DFT results

With r²SCAN, we obtain for high-temperature clinoenstatite (MgSiO3) a band gap pressure coefficient of 41.2 meV/GPa, a computed volume deformation potential of the band gap a_V of -4.85 eV, a computed V(∂E_g^dir/∂V) of -5.16 eV and a bulk modulus B of 118 GPa. Experimentally, it has a bulk modulus of 106.4 GPa (high-pressure clinoenstatite, 300 K, isothermal, uncertainty 17 GPa).
Calculations on Ag2Au7 [P-31m] with r²SCAN yield a minimum silver–gold bond distance d_min of 2.90 angstrom and a shortest Au–Au bond length of 2.90 angstrom.
With r²SCAN, we obtain for La2NiRhZn4 [Amm2] a 5d-projected local density of states at the Fermi level per eV per lanthanum atom of 0.71, a 4f-projected local density of states at the Fermi level per eV per lanthanum atom of 0.11, a 3d-projected local density of states at the Fermi level per eV per nickel atom of 0.34, a 4d-projected local density of states at the Fermi level per eV per rhodium atom of 0.31 and a 3d-projected local density of states at the Fermi level per eV per zinc atom of 0.009.
With r²SCAN, we obtain for WPd6Cu [P4/mmm] a 5d-projected local density of states at the Fermi level per eV per tungsten atom of 0.75, a 4d-projected local density of states at the Fermi level per eV per palladium atom of 0.33 and a 3d-projected local density of states at the Fermi level per eV per copper atom of 0.35.